Computed values

Crystal & Theory & Result \\
\hline
R-3m Bi(0001) on R-3m KSmS2(10-11) & r2SCAN+rVV10 & minimum distance across the interface d$_{min}$ 3.16 angstrom; interface dipole Δ 0.90 eV \\
monoclinic Al$_2$O$_3$(100) with a cubic MgAl$_2$O$_4$(100) overlayer & r2SCAN+rVV10 & minimum distance across the interface d$_{min}$ 1.84 angstrom \\
P63/mmc Sr(10-10) on P-3m1 CaMg2Bi2(0001), fit 2 & r2SCAN+rVV10 & minimum distance across the interface d$_{min}$ 3.25 angstrom; interface dipole Δ -0.120 eV \\
I41/a SrWO4(001) on P-43m Cu3TaS4(100) & r2SCAN+rVV10 & minimum distance across the interface d$_{min}$ 2.00 angstrom \\
rock-salt MgO(100) with an orthorhombic PtGe$_2$(010) overlayer & r2SCAN+rVV10 & minimum distance across the interface d$_{min}$ 2.20 angstrom; interface dipole Δ 2.44 eV \\
antiperovskite K$_3$AuO(110) with a C15 YNi$_2$(110) overlayer & r2SCAN+rVV10 & minimum distance across the interface d$_{min}$ 2.04 angstrom; interface dipole Δ 2.83 eV \\
rhombohedral InSe(0001) with an orthorhombic PtSi(101) overlayer & r2SCAN+rVV10 & minimum distance across the interface d$_{min}$ 2.69 angstrom; interface dipole Δ 0.407 eV \\
pyrite-type PdSb$_2$(100) with a TaN(11-20) (P-62m) overlayer & r2SCAN+rVV10 & minimum distance across the interface d$_{min}$ 2.10 angstrom \\